Computed values

At the r2SCAN level, the (311) surface plane of AlSiAsTe [F$\bar{4}$3m] (remark: may be polar) shows a surface energy of 0.27 J/m2.

According to PBEsol, AuMgBa$_{2}$ [P4/mmm] has a density of states within about 0.2 eV of the Fermi level of 0.962 states/eV per atom, a mean Fermi velocity of 4.175 10⁵ m/s, a shear modulus (Hill average) of 13.09 GPa, a Young's modulus (Hill average) of 33.48 GPa, an elastic constant C11 of 44.04 GPa and an elastic constant C12 of 17.71 GPa.

According to r²SCAN+rVV10, KNa2NpI6 [R3] has a sizes of spin moments (with spin-orbit coupling, Np) of 3.73 μB and a net spin moment (with spin-orbit coupling) of 3.89 μB per formula unit.

At the PBEsol level, HfCaNa$_{2}$Te$_{4}$ [P2/m] (pressure: 6 GPa) (remark: without LO-TO splitting) shows a highest zone-center phonon frequency of 245 cm-1.

At the r2SCAN level, the (100) surface plane of SnCu$_{3}$Li$_{5}$Na$_{6}$Te$_{9}$ [C222$_{1}$] shows a surface energy of 0.22 J/m2.

According to r²SCAN with HSE06's shift, amorphous Si70Mg30 oxynitride with 31% N (remark: a learned potential made the glass) has a calculated Tauc gap of 5.28 eV and a refractive index at 633 nm of 1.703.

According to r2SCAN, Mg$_{11}$Tm$_{3}$ [Immm] has a ratio of the second-greatest to the greatest of the three principal plasma energies of 0.91, a share of sunlight that a flat surface absorbs of 29 %, a transmittance of daylight through a film 200 nm thick of 0.00 %, a plasmonic quality −ε1/ε2 at 555 nm of 0.68, a reflectance at 555 nm of 65 % and a contrast of the reflectance between polarisations at 555 nm of 7 points.

At the LDA level, In$_{4}$NP$_{2}$As [R3m] (pressure: 4 GPa) shows a density of states within about 0.2 eV of the Fermi level of 0.082 states/eV per atom.

At the HSE06+D3(BJ) level, SnTiHf$_{2}$Se$_{8}$ [C2/m] shows a volume of 23.2 Å³/atom.

According to r2SCAN, HfFe3B2 [P6/mmm] has a colour CIELAB (L*) of 80, a colour CIELAB (a*) of -2, a colour CIELAB (b*) of 9 and a colour CIELAB (C*) of 9.

According to r²SCAN+rVV10, PaMn$_{2}$Na$_{2}$Te$_{6}$ [C2/m] has a magnetisation of 0.31 T and a spin polarisation at Fermi level of 100 %.

According to r2SCAN, CrAl$_{6}$Ca$_{4}$O$_{16}$ [I$\bar{4}$] has an energy above hull of 22 meV/atom, a cohesive energy of 6.05 eV/atom and a density of 2.62 g/cm³.